DFT results

r²SCAN predicts that orthorhombic Sc3HfRh2 in #26 has an E_hull of 51 meV/atom, an atomisation energy per atom of 5.56 eV/atom, a density of states at the Fermi energy of 0.85 per eV per atom, a bare linear specific-heat coefficient γ_b of 12.00 mJ/(mol K²), a ρ of 7.33 g/cm^3 and a DFT+SOC formation energy of -0.675 eV/atom.
r²SCAN predicts that rhombohedral Mg4Ag2Au in #166 has an E_hull of 75 meV/atom, an atomisation energy per atom of 2.55 eV/atom, a density of states at the Fermi energy of 0.25 per eV per atom, a bare linear specific-heat coefficient γ_b of 4.20 mJ/(mol K²), a ρ of 6.17 g/cm^3 and a DFT+SOC formation energy of -0.273 eV/atom.
r²SCAN predicts that monoclinic CrCo5 in #12 has an E_hull of 147 meV/atom, an atomisation energy per atom of 4.37 eV/atom, a density of states at the Fermi energy of 0.99 per eV per atom, a bare linear specific-heat coefficient γ_b of 13.92 mJ/(mol K²) and a ρ of 8.64 g/cm^3.
In the lab, Fe3S4 (greigite, Fd-3m) shows a density of 4.079 g/cm³ (X-ray). r²SCAN gives triclinic iron(II,III) sulfide (Fe3S4) in #2 an E_hull of 126 meV/atom, an atomisation energy per atom of 4.12 eV/atom, a density of states at the Fermi energy of 0.33 per eV per atom, a bare linear specific-heat coefficient γ_b of 5.39 mJ/(mol K²) and a ρ of 3.88 g/cm^3.
Experiment gives TbAl3 (hexagonal) a density of 5.124 g/cm³ (X-ray density). r²SCAN predicts that rhombohedral terbium trialuminide (TbAl3) in #166 has an E_hull of 8 meV/atom, a density of states at the Fermi energy of 0.31 per eV per atom, a bare linear specific-heat coefficient γ_b of 2.88 mJ/(mol K²) and a ρ of 5.13 g/cm^3.
r²SCAN gives tetragonal FePt4ZnGa2 in #123 an E_hull of 69 meV/atom, an atomisation energy per atom of 4.85 eV/atom, a density of states at the Fermi energy of 0.27 per eV per atom, a bare linear specific-heat coefficient γ_b of 5.20 mJ/(mol K²), a ρ of 14.96 g/cm^3 and a DFT+SOC formation energy of -0.497 eV/atom.
r²SCAN gives rhombohedral BaMg2Au2Sn2 in #166 an E_hull of 52 meV/atom, an atomisation energy per atom of 3.28 eV/atom, a density of states at the Fermi energy of 0.26 per eV per atom, a bare linear specific-heat coefficient γ_b of 4.27 mJ/(mol K²), a ρ of 7.73 g/cm^3 and a DFT+SOC formation energy of -0.605 eV/atom.
r²SCAN gives Y6P5Se in C2/m an E_hull of 0.0 meV/atom, an atomisation energy per atom of 5.64 eV/atom, a density of states at the Fermi energy of 0.16 per eV per atom, a bare linear specific-heat coefficient γ_b of 4.6 mJ/(mol K²) and a ρ of 4.60 g/cm^3.
r2SCAN+rVV10 predicts that monoclinic NbNiS2 in #14 has an E_hull of 167 meV/atom, an atomisation energy per atom of 5.31 eV/atom, a density of states at the Fermi energy of 0.16 per eV per atom, a bare linear specific-heat coefficient γ_b of 1.56 mJ/(mol K²) and a ρ of 5.16 g/cm^3.
r²SCAN predicts that orthorhombic Ta3MnFe2 in #65 has an E_hull of 44 meV/atom, an atomisation energy per atom of 6.13 eV/atom, a density of states at the Fermi energy of 0.57 per eV per atom, a bare linear specific-heat coefficient γ_b of 8.10 mJ/(mol K²), a ρ of 13.78 g/cm^3 and a DFT+SOC formation energy of -0.077 eV/atom.
r2SCAN+rVV10 predicts that orthorhombic La3GaTe2 in #70 has an E_hull of 33 meV/atom, an atomisation energy per atom of 4.91 eV/atom, a density of states at the Fermi energy of 0.35 per eV per atom, a bare linear specific-heat coefficient γ_b of 4.92 mJ/(mol K²), a ρ of 6.19 g/cm^3 and a DFT+SOC formation energy of -1.449 eV/atom.
r²SCAN gives Ba2Hg3Pd7O14 in C2/m an E_hull of 0.0 meV/atom, an atomisation energy per atom of 3.83 eV/atom, a density of states at the Fermi energy of 0.12 per eV per atom, a bare linear specific-heat coefficient γ_b of 7.3 mJ/(mol K²), a ρ of 8.40 g/cm^3 and a DFT+SOC formation energy of -0.987 eV/atom.
r²SCAN gives orthorhombic ZnAl2 in #62 an E_hull of 43 meV/atom, an atomisation energy per atom of 2.84 eV/atom, a density of states at the Fermi energy of 0.34 per eV per atom, a bare linear specific-heat coefficient γ_b of 2.40 mJ/(mol K²) and a ρ of 4.24 g/cm^3.
r²SCAN predicts that La2Au4GaSn3 in P-4m2 has an E_hull of 10 meV/atom, an atomisation energy per atom of 4.10 eV/atom, a density of states at the Fermi energy of 0.36 per eV per atom, a bare linear specific-heat coefficient γ_b of 8.4 mJ/(mol K²), a ρ of 10.53 g/cm^3 and a DFT+SOC formation energy of -0.705 eV/atom.
r²SCAN gives tetragonal Ca2Ni4InSi3 in #115 an E_hull of 108 meV/atom, an atomisation energy per atom of 4.43 eV/atom, a density of states at the Fermi energy of 0.58 per eV per atom, a bare linear specific-heat coefficient γ_b of 13.7 mJ/(mol K²) and a ρ of 5.31 g/cm^3.
r²SCAN predicts that cubic MgTiRh2 in #225 has an E_hull of 10 meV/atom, an atomisation energy per atom of 5.15 eV/atom, a density of states at the Fermi energy of 0.14 per eV per atom, a bare linear specific-heat coefficient γ_b of 1.32 mJ/(mol K²) and a ρ of 7.97 g/cm^3.
r²SCAN gives tetragonal LuCoC in #131 an E_hull of 0.0 meV/atom, a density of states at the Fermi energy of 0.34 per eV per atom, a bare linear specific-heat coefficient γ_b of 2.40 mJ/(mol K²) and a ρ of 9.55 g/cm^3.
r²SCAN predicts that orthorhombic Sc2MgZn5 in #38 has an E_hull of 63 meV/atom, an atomisation energy per atom of 2.42 eV/atom, a density of states at the Fermi energy of 0.46 per eV per atom, a bare linear specific-heat coefficient γ_b of 8.56 mJ/(mol K²) and a ρ of 5.40 g/cm^3.
r²SCAN predicts that tetragonal Sc2Pt4GaSi3 in #115 has an E_hull of 70 meV/atom, an atomisation energy per atom of 5.77 eV/atom, a density of states at the Fermi energy of 0.50 per eV per atom, a bare linear specific-heat coefficient γ_b of 11.8 mJ/(mol K²), a ρ of 10.37 g/cm^3 and a DFT+SOC formation energy of -1.000 eV/atom.
r²SCAN gives trigonal Ti3VGe2C2 in #156 an E_hull of 11 meV/atom, an atomisation energy per atom of 6.01 eV/atom, a density of states at the Fermi energy of 0.44 per eV per atom, a bare linear specific-heat coefficient γ_b of 8.32 mJ/(mol K²) and a ρ of 5.86 g/cm^3.
r²SCAN gives monoclinic Ba7Ca5 in #12 an E_hull of 25 meV/atom, an atomisation energy per atom of 2.03 eV/atom, a density of states at the Fermi energy of 0.85 per eV per atom, a bare linear specific-heat coefficient γ_b of 24.0 mJ/(mol K²) and a ρ of 2.84 g/cm^3.
r²SCAN predicts that trigonal Sr3ScTa2O9 in #164 has an E_hull of 41 meV/atom, an atomisation energy per atom of 6.75 eV/atom, a density of states at the Fermi energy of 0.20 per eV per atom, a bare linear specific-heat coefficient γ_b of 7.2 mJ/(mol K²), a ρ of 6.82 g/cm^3 and a DFT+SOC formation energy of -3.359 eV/atom.
Experimentally, LaRhSi3 (I4mm) has a Sommerfeld coefficient of 6.05 mJ/(mol K²) (BaNiSn3 type, heat capacity). r²SCAN gives LaRhSi3 in I4mm an E_hull of 0.0 meV/atom, an atomisation energy per atom of 5.54 eV/atom, a density of states at the Fermi energy of 0.36 per eV per atom, a bare linear specific-heat coefficient γ_b of 4.20 mJ/(mol K²) and a ρ of 6.01 g/cm^3.
r²SCAN predicts that tetragonal Mg8Ag in #139 has an E_hull of 45 meV/atom, an atomisation energy per atom of 1.86 eV/atom, a density of states at the Fermi energy of 0.38 per eV per atom, a bare linear specific-heat coefficient γ_b of 8.10 mJ/(mol K²) and a ρ of 2.61 g/cm^3.